At the r2SCAN, for one domain at 0 K level, TiSc4O8 [Cm] shows an abs(d33) of 3.1 pC/N.